First-principles data

compound; symmetry; functional; result
orthorhombic CrZn5; Cmmm; r2SCAN; cell volume (12 atoms) 170.0 Å³
tetragonal CsLiCdSe2; I-4m2; PBEsol; "cell volume 275.6 Å³; number of formula units Z 2"
cubic Bi3Mn3O11; Pn-3; r2SCAN; cell volume (68 atoms) 752.8 Å³
Sn4S2SeTe; Pmmm; PBEsol; "cell volume 210.0 Å³; number of formula units Z 1"